compound  space group  method  result
ErNiSi2  Cmcm  DFT-r2SCAN  Vzz(Ni) 0.34 ×10²¹ V/m²; ηQ(Ni) 0.82; magnitude of the Ni quadrupole coupling constant 1.35 MHz; Ni NQR frequency ν_NQR (highest line) 0.746 MHz
C6H15NO8  P2_1  r2SCAN+rVV10  Vzz(N) 2.20 ×10²¹ V/m²; ηQ(N) 0.54; magnitude of the N quadrupole coupling constant 1.09 MHz; N NQR frequency ν_NQR (highest line) 0.963 MHz